Simulation summary

tetragonal Al2SbP in No. 122, hydrogen interstitial (H_i) | r²SCAN+rVV10 (remark: may include the filling of a band) | binding energy Eb of one inserted H atom -1.48 eV
tetragonal TiAu4 in No. 87, hydrogen interstitial (H_i) | r2SCAN meta-GGA (remark: in a cell of 20 atoms) | binding energy Eb of one inserted H atom -0.94 eV | relaxation volume of one H interstitial 3.8 Å3
Ni4GaSi7 in P-43m, interstitial H | r2SCAN meta-GGA (remark: in a cell of 12 atoms) | binding energy Eb of one inserted H atom -1.65 eV | relaxation volume of one H interstitial 5.1 Å3